Calculated properties

Within r2SCAN, Co4NiRh (P-1) is found to have a local magnetic moment on Ni of 0.77 μB and a local magnetic moment on Rh of 0.79 μB.
Within r²SCAN+U, CoPtSnO6 (P4_2nm) is found to have a worst-axis resistivity scaling figure of merit ρ0 × λ of 224 ×10⁻¹⁶ Ω m².
Within HSE06, scheelite-type SrMoO4 (I41/a) (at 12 GPa) is found to have a theoretical minimum vertical band gap of 5.364 eV.
Within HSE06 + spin-orbit coupling, HgCd2O3 (R-3m) is found to have a S_undoped(900 K) of -460 μV K⁻¹.
Within r2SCAN, CaNi2Ge (Pmmn) is found to have a ΔHf of -0.44 eV/atom.
V5Al8 (Cm) was studied in r2SCAN, where its worst-axis resistivity scaling figure of merit ρ0 × λ equals 55.7 ×10⁻¹⁶ Ω m² and its spin polarization of the current equals -14 %.
Within r2SCAN, Zr2RuAu (P4/mmm) is found to have an unscreened Drude plasma frequency ħω_p of 4.98 eV, a minimum principal-axis bare plasma energy ħω_p,min of 4.42 eV, a lowest plasmon frequency of 11.82 eV, a Q_LSP (−ε′/ε″) at 633 nm of 0.15, a solar absorptivity of the opaque material of 41 % and a daylight transmission at 10 nm thickness of 30 %.
Within rMGGAC, Ga3NP2 (I-4m2) (-3% uniaxial strain along [001]) is found to have a theoretical minimum vertical band gap of 1.207 eV.
Within HSE06, KNa2Au3P2 (R-3m) (+4.5% shear strain between [1-100] and [0001]) is found to have a lowest optical phonon frequency at Γ (imaginary shown as negative) of 32.03 cm-1.
Within r2SCAN, Ti5Nb (Amm2) is found to have a logarithmic volume derivative of the magnetic moment of 5.31 and a B of 110 GPa.
Within r²SCAN + spin-orbit coupling, conduction-band electrons in burnt lime (CaO) is found to have a thermopower at 300 K for a doping level of 1e+18 cm⁻³ of -531 μV K⁻¹, a thermopower at 300 K for a doping level of 1e+19 cm⁻³ of -334 μV K⁻¹, a thermopower at 300 K for a doping level of 1e+20 cm⁻³ of -152 μV K⁻¹ and a thermopower at 300 K for a doping level of 1e+21 cm⁻³ of -40 μV K⁻¹.
half-Heusler HfPdSn was studied in HSEsol, where its ΔHf equals -0.90 eV/atom.
Within r²SCAN+rVV10, Ba2PAt (R-3m) is found to have an electron effective mass in the ab plane of 0.45 m_0 and a c-axis electron effective mass of 0.53 m_0.
A Te-on-Hg antisite in Hg2BeTe3 (Cmc2_1) (in the growth that favours it most) was studied in r²SCAN+rVV10 with HSE06 band edges (remark: further charges may be stable), where its defect formation energy with EF halfway between the VBM and CBM equals 1.33 eV.
Ca5YNi3O12 (C2) was studied in r2SCAN, where its density ρ equals 4.44 g/cm³, its ΔE vs. competing phases equals 60 meV atom⁻¹ and its cohesive energy equals 5.36 eV/atom.
(Te4)(S2O6) (P-1) was studied in r²SCAN+rVV10, where its ΔHf equals -0.82 eV/atom.
Within r2SCAN, EuPtIn (Pnma) is found to have a Bader volume averaged over Eu sites of 19.8 Å3, a Bader volume averaged over Pt sites of 28.8 Å3 and a Bader volume averaged over In sites of 21.5 Å3.
Ga4SnSb2Se (I-42m) (at 600 K) was studied in r²SCAN+rVV10, where its ω at 50% κph accumulation (100 nm grains) equals 50 cm-1 and its ω at 90% κph accumulation (100 nm grains) equals 100 cm-1.
G-phase Hf6Ni16Ge7 was studied in r2SCAN, where its density ρ equals 10.99 g/cm³, its ΔE vs. competing phases equals -33 meV atom⁻¹, its cohesive energy equals 5.41 eV/atom and its density of states at the Fermi energy equals 0.52 per eV per atom.
Within r²SCAN+rVV10, CsH2F (Pmmn) is found to have a ΔE_hull of 35 meV atom⁻¹, a cohesive energy of 3.01 eV/atom and a density ρ of 3.52 g/cm³.
Within r2SCAN, Sc3MgFe (Pmma) is found to have a Néel temperature TN of 474 K, a MFA critical temperature Tc of 826 K, a Curie-Weiss temperature θCW of 494 K, a magnon bandwidth of 314 meV and a highest magnon speed of 45 km s⁻¹.
Within r2SCAN, a (101) slab of chalcopyrite CaGeN2 is found to have a surface energy per unit area of 1.60 J m⁻².
LaUO2Cl2 (P4mm) (at 300 K) was studied in r²SCAN+U, where its lattice component of thermal conductivity (κl) equals 3.4 W m⁻¹ K⁻¹, its phonon thermal conductivity of the isotopically pure crystal equals 3.4 W m⁻¹ K⁻¹, its phonon thermal conductivity for a grain size of 100 nm equals 2.9 W m⁻¹ K⁻¹, its phonon thermal diffusivity equals 1.8 mm²/s, its constant-volume volumetric heat capacity ρc_v equals 1.93 MJ/(m³ K) and its heat-capacity-weighted anharmonic phonon linewidth as a percentage of frequency equals 2.6.
MgW4O12 (P1) was studied in r²SCAN+U, where its cV(298 K) equals 0.331 J/(g K).
Within r2SCAN, LiBa2AsO (P21/m) is found to have a r2SCAN Eg w/o SOC of 1.22 eV.
Sc2Pt3Cu4 (C2/m) was studied in r2SCAN, where its density of states at the Fermi level with spin-orbit coupling equals 0.43 per eV per atom and its E_coh (SOC) equals 4.94 eV/atom.
Within r²SCAN+rVV10 and r²SCAN, Cs2PdBi2 (Cmcm) is found to have a vibrational frequency with the highest IR intensity of 110 cm-1, an absolute infrared intensity of the most intense band of 32.3 km/mol, a ΣI_IR of 182 km/mol and a highest polar LO phonon frequency of 194 cm-1.
A (011) slab of BaYAgSe3 (Cmcm) (outermost layer Ag, subsurface Se, from the bulk band edges) was studied in HSE06, where its conduction band minimum below the vacuum level equals 3.59 eV.
Within r2SCAN, NaBa4Bi3O12 (Im-3m) is found to have a hydrostatic pressure coefficient of the energy gap of 43.6 meV/GPa, a theoretical volumetric deformation potential of the energy gap of -4.49 eV and a B of 103 GPa.
Within r2SCAN, WNi4 (I4/m) (at 600 K) is found to have a cubic-to-harmonic force ratio in percent at classical thermal displacements of 20, a Γ_4ph as a percentage of Γ_total for heat-carrying phonons of 10 and a percentage of κ_lat carried by phonon coherences of 4.
AgZr2Se4 (Fd-3m) was studied in r²SCAN+rVV10, where its Bader volume averaged over Ag sites equals 22.8 Å3, its Bader volume averaged over Zr sites equals 14.1 Å3 and its Bader volume averaged over Se sites equals 30.7 Å3.
Within r²SCAN+rVV10 with HSE06 band edges, F-43m SiC(110) on R-3 Ba2BiSbO6(10-14) is found to have a valence band offset (SiC relative to Ba2BiSbO6) of -0.0144 eV and a conduction band offset (SiC relative to Ba2BiSbO6) of -0.492 eV.